1. Y₂MgCu₃Ge₄ (space group P-4m2, No. 115): r2SCAN meta-GGA (remark: metallic, and in good metals electrons carry most of the heat) longitudinal sound speed 4.85 km/s, mean sound speed 2.85 km/s, Debye temperature 325 K, minimum lattice thermal conductivity 0.81 W/(m K)
2. La2Ni4SnGe3 (space group P-4m2): r2SCAN meta-GGA (remark: metallic, and in good metals electrons carry most of the heat) longitudinal sound speed 4.75 km/s, transverse sound speed 2.43 km/s, mean sound speed 2.72 km/s, Debye temperature 310 K, minimum lattice thermal conductivity 0.78 W/(m K)